Computed values

CoMnAs (F-43m, No. 216) by r2SCAN meta-GGA -> maximum atomic magnetic moment μ_max 3.46 μ_B, net magnetization 0.82 T, magnitude of the spin polarisation of the Fermi-level density of states 98 %, energetic preference for ferromagnetism over the lowest-lying alternative ordering 105 meV per magnetic atom
InZn2Sr4 (R-3m, No. 166) by r2SCAN meta-GGA -> plasma frequency 2.89 eV, √⟨v_F²⟩ 3.69 ×10⁵ m/s, resistivity–mean free path product (ρλ) 24.8 ×10⁻¹⁶ Ω m², plasma frequency along the direction where it is lowest 2.72 eV, largest intraband plasma frequency 2.97 eV, resistivity–mean free path product along the best axis 23.3 ×10⁻¹⁶ Ω m²
melt-quenched amorphous silicon titanium phosphorus zirconium oxide (Ti/(Si+Ti+P+Zr) = 0.18, P/(Si+Ti+P+Zr) = 0.14, Zr/(Si+Ti+P+Zr) = 0.07) by r2SCAN with HSE06's shift (remark: a learned potential made the glass) -> calculated Tauc-plot optical bandgap 4.670 eV, RI at 633 nm 1.628
Sn4Ir (P3121, No. 152), (10-10) face, top layer a half-occupied layer of Sn, then Sn by r2SCAN meta-GGA -> half the trace of the surface stress tensor (tensile positive) 0.5 N/m
Y5LaS6 (C2/m, No. 12) by r2SCAN meta-GGA -> C46 36.1 GPa
C10H10F2S2 (P-1) by r2SCAN+rVV10 -> Pugh's ratio B/G 2.12, longitudinal elastic wave velocity (v_l) 3.47 km s⁻¹, shear-wave speed c_s 1.87 km s⁻¹, average elastic wave velocity v_m 2.08 km s⁻¹, Θ_D 288 K, amorphous limit of the lattice thermal conductivity 0.86 W m-1 K-1
BaLaAgSe3 (Cmcm), (130) surface, ending in Ag over BaSe, from the bulk band edges by HSE06 hybrid DFT -> CBM depth below vacuum 2.52 eV
FeCe2BaS5 (I4/mcm, No. 140), (101) face, top layer a half-occupied layer of S, then S, Ce and S, from the bulk band edges by r2SCAN meta-GGA -> CBM depth below vacuum 4.33 eV